First-principles data

[r²SCAN] ordered Zr0.5Ti0.5As [P-3m1, trigonal]: incompressibility = 125 GPa
[r²SCAN] Nb4CuP [P4/mcc, tetragonal]: incompressibility = 198 GPa
[r²SCAN] Ba3V2Se8 [I-43d, cubic]: incompressibility = 21 GPa
[r²SCAN] SrPt2CuGa4 [R-3m, rhombohedral]: incompressibility = 82 GPa
[r²SCAN] PdPt5 [P4/mmm, tetragonal]: incompressibility = 248 GPa
[BEEF-vdW] ordered Sr0.25Ca0.75S [Cmmm, orthorhombic]: incompressibility = 52 GPa
[r²SCAN] Y2Pb3O2 [I4/mmm, tetragonal]: incompressibility = 68 GPa
[r²SCAN] Er3Al5O12 [Ia-3d]: incompressibility = 194 GPa
[r²SCAN] La3Ni2Pd2Si4 [Immm, orthorhombic]: incompressibility = 109 GPa
[GGA-PBEsol] ScPd4InGa2 [P4/mmm, tetragonal]: incompressibility = 147 GPa
[r2SCAN+U] AgMoO(PO4) [C2/c, monoclinic]: incompressibility = 115 GPa
[r2SCAN+U] CuMgO2 [Pmma, orthorhombic]: incompressibility = 158 GPa
[r²SCAN] stannite copper manganese tin sulfide: incompressibility = 72 GPa
[r²SCAN] ZrNiRhIr [Pmmm, orthorhombic]: incompressibility = 224 GPa
[r²SCAN] Sc2Ir5AlB2 [P4/mbm, tetragonal]: incompressibility = 249 GPa
[r2SCAN+D3(BJ)] La2YCl3 [C2/m, monoclinic]: incompressibility = 22 GPa
[GGA-PBEsol] AuAg4 [I4/m, tetragonal]: incompressibility = 129 GPa
[r2SCAN+rVV10] Ag3TiSe4 [P-43m, cubic]: incompressibility = 24 GPa
[r²SCAN] CoAl2Cr3S8 [R3m, rhombohedral]: incompressibility = 96 GPa
[r²SCAN] SrAl2P2 [P6_3/mmc, hexagonal]: incompressibility = 70 GPa
[r²SCAN] ordered Sr1.5Ca0.5Ga [Immm, orthorhombic]: incompressibility = 23 GPa
[PET-OMAD-S (machine-learned potential)] BaGa2S2Se2 [Cccm, orthorhombic]: incompressibility = 31 GPa
[PET-OMat-S (machine-learned potential)] B3AlSb4 [Amm2, orthorhombic]: incompressibility = 74 GPa
[r²SCAN] Sc2Zr2N3 [C2/m, monoclinic]: incompressibility = 179 GPa
[r2SCAN+rVV10] NaCeSe2 [R-3m]: incompressibility = 39 GPa
[r²SCAN] Na3P3O6N3H3·H2O [C2, monoclinic]: incompressibility = 40 GPa
[PBE+D3] KAl3(SO4)2(OH)6 [R-3m]: incompressibility = 63 GPa
[PET-MAD-S 1.6+D3(BJ) (machine-learned potential)] MgCd4Hg3Te8 [P3m1]: incompressibility = 40 GPa
[r²SCAN] ZrCuSn [P6_3mc, hexagonal]: incompressibility = 112 GPa
[GGA-PBEsol] SrPd2Al2 [I4/mmm, tetragonal]: incompressibility = 75 GPa
[GGA-PBEsol] GaAl3As3Bi [R3m, rhombohedral]: incompressibility = 62 GPa
[r2SCAN+rVV10] Mg3AsP [P3m1]: incompressibility = 63 GPa